Simulation summary

Task: estimate the DFT-r2SCAN result for Ag6 Ge1 Mn1 S8 (F-43m, cubic) (remark: metallic, and in good metals electrons carry most of the heat).
Answer: bulk/shear modulus ratio 4.75, longitudinal wave velocity 4.02 km/s, shear wave velocity 1.63 km/s, average speed of sound 1.85 km/s, characteristic Debye temperature Θ 196 K and lower limit of lattice thermal conductivity 0.52 W/m-K

Task: estimate the r2SCAN+SOC result for Br7 Cs3 Mn1 (P4/mbm, tetragonal).
Answer: Mn orbital moment for magnetization along the c axis 0.041 μ_B and orbital contribution to the Mn magnetic moment with spins oriented along the a axis 0.045 μ_B

Task: estimate the r2SCAN+rVV10 shifted to the HSE06 gap result for KTlCaCl4 (I4mm).
Answer: static refractive index n(0) 1.72, high-frequency dielectric constant ε∞ 2.96, index of refraction at 589 nm 1.75, long-wavelength birefringence 0.040, birefringence Δn at 589 nm 0.042 and Abbe no. 31

Q: What does DFT-r2SCAN give for Ba3W2O9 (R-3c) (at 300 K)?
A: The size of cubic forces relative to harmonic forces in per cent for classical thermal motion is 15, the percent of heat-carrying phonon scattering due to four-phonon processes is 12 and the percentage of lattice thermal conductivity from wave-like tunnelling is 23.

Q: What does r2SCAN+rVV10 shifted to the HSE06 gap give for Cl3 Cu1 F1 Rb2 (Amm2, orthorhombic)?
A: The a-axis refractive index at 589 nm is 1.54, the real part of the refractive index for E ∥ b at 589 nm is 1.71 and the refractive index along the c axis at 589 nm is 1.67.

Task: estimate the DFT-r2SCAN result for Mg3 Mo1 N4 (C2/m, monoclinic).
Answer: 44 component of the elastic stiffness tensor in Voigt notation 46.9 GPa, 55 component of the elastic stiffness tensor in Voigt notation 97.5 GPa, 66 component of the elastic stiffness tensor in Voigt notation 106 GPa, 15 component of the elastic stiffness tensor in Voigt notation 26.1 GPa, 25 component of the elastic stiffness tensor in Voigt notation -1.6 GPa and 35 component of the elastic stiffness tensor in Voigt notation 5.4 GPa

Task: estimate the DFT-r2SCAN result for C2 In2 Nb3 Sc1 (P3m1, trigonal).
Answer: number of electrons in occupied 5p states per In atom 2.2, EF-referenced center of mass of the occupied In 5p partial DOS -2.93 eV, number of electrons in occupied 2p states per C atom 3.2 and EF-referenced center of mass of the occupied C 2p partial DOS -4.07 eV

Task: estimate the DFT-r2SCAN result for Y2ScP2 (P4/mbm).
Answer: intraband plasma frequency 2.85 eV, Fermi velocity vF (rms) 2.94 ×10⁵ m/s, product of resistivity and mean free path 19.0 ×10⁻¹⁶ Ω m², lowest plasma frequency ωp 2.79 eV, maximum plasma frequency 2.98 eV and electrical resistivity times electron mean free path (ρ·λ) for transport along the best axis 15.8 ×10⁻¹⁶ Ω m²

Q: What does DFT-r2SCAN give for Sr5(BO3)3Br (C2221)?
A: The position of the strongest Raman peak is 915 cm-1, the area percentage of the strongest Raman peak is 19, the scattering efficiency of the strongest Raman line is 16 ×10⁻⁹ per cm per sr, the summed Raman efficiency ΣS_i (all peaks) is 85 ×10⁻⁹ per cm per sr and the average electronic permittivity εel is 3.00.

Task: estimate the DFT-r2SCAN result for Au1 In1 Ti2 (P4/mmm, tetragonal).
Answer: average spin moment per Ti atom including induced moments 1.11 μ_B

Q: What does DFT-r2SCAN give for Li1 N2 Pu1 (I4_1/amd, tetragonal)?
A: The Pu-projected spin moment magnitude from a calculation with spin-orbit coupling is 2.75 μ_B, the N-projected spin moment magnitude from a calculation with spin-orbit coupling is 0.19 μ_B and the net spin magnetisation including spin-orbit coupling is 2.83 μB per formula unit.

Task: estimate the DFT-r2SCAN result for Al5 La2 Ni4 (Fmmm, orthorhombic).
Answer: mean interband ε″ (800–2500 nm) 32

Task: estimate the DFT-r2SCAN result for YGaAl (Pnma).
Answer: 11 component of the elastic stiffness tensor in Voigt notation 156 GPa, 12 component of the elastic stiffness tensor in Voigt notation 45.9 GPa, 13 component of the elastic stiffness tensor in Voigt notation 43.8 GPa, 22 component of the elastic stiffness tensor in Voigt notation 146 GPa, 23 component of the elastic stiffness tensor in Voigt notation 67.8 GPa and 33 component of the elastic stiffness tensor in Voigt notation 123 GPa

Task: estimate the r2SCAN+rVV10 result for Ba2 Pd1 Si1 (R3m, rhombohedral).
Answer: calculated VBM–CBM gap 0.00 eV

Q: What does DFT-HSE06 give for YCrF7 (P21/c)?
A: The calculated VBM–CBM gap is 3.07 eV.

Task: estimate the DFT-r2SCAN result for Ag1 Cu6 Pt1 (P4/mmm, tetragonal).
Answer: resistivity–mean free path product along the worst axis 12.0 ×10⁻¹⁶ Ω m²

Q: What does r2SCAN+rVV10 give for Cs3 Hf1 La3 S8 (R-3m, rhombohedral)?
A: The number of electrons in occupied 5p states per Cs atom is 6.0, the normalized first moment of the occupied Cs 5p projected density of states about the VBM is -7.58 eV, the number of electrons in occupied 5d states per La atom is 1.7, the number of electrons in occupied 4f states per La atom is 0.2, the normalized first moment of the occupied La 4f projected density of states about the VBM is -0.68 eV and the number of electrons in occupied 5d states per Hf atom is 2.5.

Task: estimate the DFT-r2SCAN result for Cu3 S3 Y1 (R-3, rhombohedral).
Answer: formation enthalpy -1.01 eV atom⁻¹

Q: What does r2SCAN+rVV10 give for the (112) surface of F6 H6 O2 Ti1 (P4_12_12, tetragonal) (remark: perhaps lowered by a distortion)?
A: The surface energy per unit area is 0.22 J m-2.

Q: What does DFT-r2SCAN give for the (1-10) surface of Hg1 Mg23 N16 (P1, triclinic)?
A: The surface energy per unit area is 1.53 J m-2.

Task: estimate the DFT-r2SCAN result for Se1 Zr2 (Pnnm, orthorhombic).
Answer: number of electrons in occupied 4d states per Zr atom 3.2, EF-referenced center of mass of the occupied Zr 4d partial DOS -1.92 eV, number of electrons in occupied 4p states per Se atom 4.4 and EF-referenced center of mass of the occupied Se 4p partial DOS -5.50 eV

Q: What does DFT-PBEsol give for C1 In1 Ni3 (Pm-3m, cubic)?
A: The lowest ω_opt(Γ) (< 0 if imaginary) is 138.6 cm-1.

Q: What does r2SCAN with HSE06 band edges give for the O_i defect in beta-AgVO3 (Cm, monoclinic) (reservoirs: phases into which the host would decompose)?
A: The formation energy (charge 0, Fermi level at VBM) is 1.92 eV and the formation energy (charge -2, Fermi level at VBM) is 5.56 eV.

Task: estimate the r2SCAN shifted to the HSE06 gap result for Cu2 Mg1 S2 Se2 Si1 (Fmm2, orthorhombic).
Answer: a-axis refractive index at 589 nm 2.59, real part of the refractive index for E ∥ b at 589 nm 2.67 and refractive index along the c axis at 589 nm 2.73

Task: estimate the r2SCAN with HSE06 band edges result for In on Cd's site in Cu2CdGeSe2S2 (Fmm2) (in the growth that favours it most).
Answer: defect formation energy E^f for a mid-gap Fermi level 0.33 eV

Task: estimate the DFT-r2SCAN result for Cu1 Mg6 Rh5 (Immm, orthorhombic).
Answer: modulus of elasticity in shear 59.5 GPa, Young modulus 153 GPa, Poisson's coefficient ν 0.29, mass density 6.79 g/cm3, bulk modulus 119 GPa and universal anisotropy index (5G_V/GR + KV/KR − 6) 0.52

Q: What does DFT-PBEsol give for Ca2 H9 Li1 Ni3 (P-3m1, trigonal)?
A: The formation enthalpy is -0.48 eV atom⁻¹.

Task: estimate the r2SCAN+SOC result for Y3CuSnS7 (P63).
Answer: intrinsic conductivity normalised by the relaxation time τ at 900 K 0.00011 ×10¹⁸ per Ω m s

Q: What does DFT-r2SCAN give for Ga2 Ni3 Y1 (Cmmm, orthorhombic)?
A: The bare intraband plasma frequency ħω_p is 5.26 eV, the minimum Drude plasma frequency over polarization directions is 5.18 eV, the lowest volume plasmon energy Ep is 14.79 eV, the −ε1/ε2 at 633 nm is 0.47, the solar absorptance of an opaque sample is 37 % and the visible transmittance T_vis at a film thickness of 10 nm is 35 %.

Q: What does DFT-r2SCAN give for Ge1 Os1 Sc1 (P-62m, hexagonal)?
A: The mass density is 10.61 g/cm3, the energy relative to competing phases is -60 meV atom⁻¹, the cohesion energy is 6.04 eV atom⁻¹ and the electronic density of states at the Fermi level N(EF) is 0.25 per eV per atom.

Q: What does DFT-r2SCAN give for As1 Ca2 Mg1 Sb1 (Cmc2_1, orthorhombic)?
A: The Kurtz–Perry effective second-harmonic generation coefficient dKP is 7.59 pm/V, the maximum second-order NLO coefficient d for co-polarized fundamental and SH waves is 12.1 pm/V and the Miller coefficient is 0.019 pm/V.

Task: estimate the r2SCAN+rVV10 with HSE06 band edges result for the Li_Zn defect in Mg1 Se2 Zn1 (Pmc2_1, orthorhombic) (growth conditions giving the lowest defect formation energy) (remark: further charges may be stable).
Answer: defect formation energy E^f for a mid-gap Fermi level 0.07 eV